At the r²SCAN level, PtSO4 [I-4] shows a volume of the unit cell of 146.5 Å³ and a number of atoms in the cell of 12.
According to r2SCAN+U, Cu2Cd3(AsO4)4 [P1] has a volume of the unit cell of 348.5 Å³ and a number of atoms in the cell of 25.
At the GGA-PBEsol level, Ta2IrGe2 [P4/mbm] shows a volume of the unit cell (Z = 2) of 158.0 Å³ and a volume per atom of 15.80 Å³.
At the r2SCAN+D3 level, I [P-1] shows a volume of the unit cell of 655.9 Å³ and a number of atoms in the cell of 15.
According to r²SCAN, MgPd2 [Pnma] has a volume of the unit cell of 183.2 Å³ and a number of formula units Z of 4.
According to HISS, InSnCu4 [F-43m] has a volume of the unit cell of 366.3 Å³ and a number of atoms in the cell of 24.
According to PBE0, NaYRuH6 [F-43m] has a volume of the unit cell of 339.2 Å³, a number of formula units Z of 4 and a volume per atom of 9.423 Å³.
At the r²SCAN level, CuAu3 [I4/mmm] shows a volume of the unit cell (8 atoms) of 129.2 Å³ and a volume per atom of 16.15 Å³.
According to r2SCAN+U+rVV10, NaMnI3 [P21/m] has a volume of the unit cell of 338.9 Å³ and a number of atoms in the cell of 10.
According to HSE, trigonal HfMo2O8 [P-3m1] has a volume of the unit cell of 193.3 Å³ and a number of formula units Z of 1.
At the HSE level, Hf2InN [R3m] shows a volume of the unit cell (hexagonal axes, Z = 3) of 201.7 Å³.
According to PET-OMAD-S (machine-learned potential), WTa2Pt [P4/mmm] has a volume of the unit cell (Z = 1) of 65.70 Å³.
At the r2SCAN+rVV10 level, Na3SbTe4 [I-43m] shows a volume of the unit cell of 508.6 Å³ and a number of formula units Z of 2.
At the SCAN level, SrIn2 [P6/mmm] shows a volume of the unit cell of 91.85 Å³ and a number of formula units Z of 1.
According to r²SCAN, Zr2Be2In [P4/mbm] has a volume of the unit cell (10 atoms) of 167.3 Å³.
At the GGA-PBEsol level, Y4Al3GaO12 [P-1] shows a volume of the unit cell of 206.8 Å³, a number of atoms in the cell of 20 and a volume per atom of 10.34 Å³.
According to TM, LiYRhAs [F-43m] has a volume of the unit cell of 257.4 Å³, a number of atoms in the cell of 16 and a volume per atom of 16.09 Å³.
According to MACE-MPA-0 (machine-learned potential), Ca2CuN2 [C2/m] (remark: doubtful: it relaxed to a cell whose proportions differ from the given one's by over 8%) has a volume of the unit cell of 325.4 Å³, a number of atoms in the cell of 20 and a volume per atom of 16.27 Å³.
According to r2SCAN+rVV10+SOC, Au2PSe4 [I-42m] has a volume of the unit cell (Z = 2) of 342.1 Å³.
According to GGA-PBEsol, ZnCuSb2 [Amm2] has a volume of the unit cell of 170.2 Å³ and a number of formula units Z of 2.
At the r²SCAN level, ZrTa2CrC4 [R3m] shows a volume of the unit cell (hexagonal axes, 24 atoms) of 266.8 Å³.
At the r²SCAN level, LiCdHgGaTe4 [I-4] shows a volume of the unit cell of 523.4 Å³ and a number of atoms in the cell of 16.
According to r²SCAN, B3CN3 [R3m] has a volume of the unit cell (hexagonal axes) of 246.5 Å³ and a number of atoms in the cell of 42.
At the MACE-MPA-0 (machine-learned potential) level, Rh3GaGe2 [P6/mmm] shows a volume of the unit cell of 101.0 Å³ and a number of atoms in the cell of 6.
According to r²SCAN, TaCoNi2 [Amm2] has a volume of the unit cell of 189.6 Å³, a number of atoms in the cell of 16 and a volume per atom of 11.85 Å³.
According to r²SCAN, CrFeP2 [Pmn2_1] has a volume of the unit cell of 98.72 Å³ and a number of formula units Z of 2.
At the r²SCAN level, Ba5Ni2Pb [I4/mcm] shows a volume of the unit cell of 1199 Å³, a number of atoms in the cell of 32 and a volume per atom of 37.48 Å³.
At the GGA-PBEsol level, CaAg2 [Imma] shows a volume of the unit cell (Z = 4) of 267.8 Å³.
At the r2SCAN+rVV10 level, PdMo13S26 [R3] shows a volume of the unit cell (hexagonal axes) of 2225 Å³, a number of formula units Z of 3 and a volume per atom of 18.54 Å³.
At the HSE level, KMn4AsSe3 [Pm] shows a volume of the unit cell of 261.4 Å³ and a number of atoms in the cell of 9.
At the r²SCAN level, Mg3Ag2P2S [P4/mmm] shows a volume of the unit cell of 143.5 Å³ and a number of atoms in the cell of 8.
According to Stillinger-Weber (force field), ZnHg4S5 [F222] has a volume of the unit cell of 958.1 Å³, a number of formula units Z of 4 and a volume per atom of 23.95 Å³.